First-principles data

Crystal	Space group	Case	Theory	Result
tetragonal TaVSi2As2	P4mm, No. 99	-	r2SCAN meta-GGA	distance to the convex hull 17 meV/atom; atomization energy per atom 5.11 eV atom⁻¹; density of states at the Fermi level 0.22 per eV per atom; Sommerfeld constant without mass enhancement 3.06 mJ/(mol K²); theoretical density 7.98 g/cm³; E_form (SOC) -0.492 eV atom⁻¹
tetragonal ScTaSbO6	P4_2nm, No. 102	-	r2SCAN meta-GGA	distance to the convex hull 125 meV/atom; atomization energy per atom 6.20 eV atom⁻¹; density of states at the Fermi level 0.16 per eV per atom; Sommerfeld constant without mass enhancement 3.33 mJ/(mol K²); theoretical density 6.73 g/cm³; E_form (SOC) -2.689 eV atom⁻¹
orthorhombic AgCuSbO4	Imma, No. 74	-	r2SCAN meta-GGA	S_vib at 50 K 18.2 J/(mol K); S_vib at 100 K 49.0 J/(mol K); S_vib at 200 K 108.5 J/(mol K); S_vib at 298 K 158.2 J/(mol K); S_vib at 600 K 264.6 J/(mol K); S_vib at 1000 K 350.7 J/(mol K)
rhombohedral CsLuS2	R-3m, No. 166	-	r2SCAN+rVV10	S_vib at 50 K 22.4 J/(mol K); S_vib at 100 K 57.6 J/(mol K); S_vib at 200 K 112.0 J/(mol K); S_vib at 298 K 148.4 J/(mol K); S_vib at 600 K 216.0 J/(mol K); S_vib at 1000 K 266.4 J/(mol K)
BaFeN2	Cmce	-	r2SCAN meta-GGA	S_vib at 50 K 11.2 J/(mol K); S_vib at 100 K 32.8 J/(mol K); S_vib at 200 K 70.8 J/(mol K); S_vib at 298 K 100.4 J/(mol K); S_vib at 600 K 161.6 J/(mol K); S_vib at 1000 K 210.8 J/(mol K)
monoclinic K3MnPu2Se6	C2/m, No. 12	-	r2SCAN+rVV10	distance to the convex hull 27 meV/atom; atomization energy per atom 4.05 eV atom⁻¹; density of states at the Fermi level 0.29 per eV per atom; Sommerfeld constant without mass enhancement 8.2 mJ/(mol K²); theoretical density 5.57 g/cm³; E_form (SOC) -1.560 eV atom⁻¹
CsCl-type VFe	-	-	PBEsol+DMFT	Sommerfeld coefficient γ 31.76 mJ/(mol K²)
tetragonal Sc3Ni2Zn	P4/mmm, No. 123	-	PBEsol+DMFT	Sommerfeld coefficient γ 10.986 mJ/(mol K²)
cubic Mn2VSn	Fm-3m, No. 225	-	r2SCAN meta-GGA	distance to the convex hull 0.0 meV/atom; atomization energy per atom 3.78 eV atom⁻¹; density of states at the Fermi level 0.19 per eV per atom; Sommerfeld constant without mass enhancement 1.76 mJ/(mol K²); theoretical density 7.25 g/cm³; E_form (SOC) -0.178 eV atom⁻¹
tetragonal BaCu5ZnP2	P4/mmm, No. 123	-	r2SCAN meta-GGA	distance to the convex hull 0.0 meV/atom; atomization energy per atom 3.74 eV atom⁻¹; density of states at the Fermi level 0.21 per eV per atom; Sommerfeld constant without mass enhancement 4.32 mJ/(mol K²); theoretical density 6.64 g/cm³
trigonal VCrN	P31m, No. 157	1 + 1 superlattice	PBEsol+DMFT	Sommerfeld coefficient γ 9.228 mJ/(mol K²)
monoclinic BaNiScSe3	C2/m, No. 12	-	r2SCAN meta-GGA	distance to the convex hull 40 meV/atom; atomization energy per atom 4.71 eV atom⁻¹; density of states at the Fermi level 0.23 per eV per atom; Sommerfeld constant without mass enhancement 3.30 mJ/(mol K²); theoretical density 5.54 g/cm³
monoclinic Ba2Ho(BO3)2Cl	P2_1/m, No. 11	-	r2SCAN meta-GGA	constant-volume heat capacity at 50 K 60 J/(mol K); constant-volume heat capacity at 100 K 122 J/(mol K); constant-volume heat capacity at 200 K 182 J/(mol K); constant-volume heat capacity at 298 K 215 J/(mol K); constant-volume heat capacity at 600 K 264 J/(mol K); constant-volume heat capacity at 1000 K 284 J/(mol K)
orthorhombic RuAl7	Cmmm, No. 65	-	DFT (PBEsol)	frequency of the lowest Γ-point optical mode (negative values denote imaginary frequencies) 119.3 cm^-1; linear CTE α_avg (300 K) 16.10 ppm/°C; Grüneisen γ(300 K) 2.220; heat capacity at constant pressure (300 K) 187.60 J/(mol K); entropy at 298.15 K 213.12 J/(mol K)
hexagonal PdAl2	P-62m, No. 189	-	r2SCAN meta-GGA	frequency of the lowest Γ-point optical mode (negative values denote imaginary frequencies) 37.90 cm^-1; linear CTE α_avg (300 K) 14.42 ppm/°C; Grüneisen γ(300 K) 2.231; heat capacity at constant pressure (300 K) 70.89 J/(mol K); entropy at 298.15 K 86.82 J/(mol K)
cubic Co3NiSi8	Pm-3m, No. 221	-	r2SCAN+DMFT at 600 K with a fixed double counting	spectral weight on magnetic ions normalised to the total at the poorer edge of the DMFT energy gap, assigned 0 if there is no gap or a broad band sets it 0.00 %; electronic heat capacity coefficient by DMFT 8 mJ/(mol K²)